Computed values

Formula & Space group & Case & Method & Remark & Result \\
\hline
rhombohedral bismuth orthoborate & R-3c & - & r²SCAN & - & r²SCAN bandgap excluding SOC 3.01 eV \\
marcasite FeTe2 & Pnnm & O on Te's site, in the growth that favours it most & r2SCAN with HSE06 band edges & further charges may be stable & formation energy (E_F = E_g/2) 3.19 eV \\
trigonal barium zinc niobate & P-3m1 & barium-on-zinc antisite defect (BaZn) & r2SCAN with HSE06 band edges & - & ε(2+/0) − E_v 1.50 eV; E_c − ε(2+/0) 2.86 eV \\
monoclinic Gd3O24Y13 & C2 & - & r2SCAN and HSE06 & signs depend on the cell's orientation & piezoelectric charge coefficient d14 0.0 pC/N; piezoelectric charge coefficient d16 -0.1 pC/N; piezoelectric charge coefficient d21 -0.1 pC/N; piezoelectric charge coefficient d22 -0.1 pC/N; piezoelectric charge coefficient d23 0.0 pC/N; piezoelectric charge coefficient d25 0.0 pC/N \\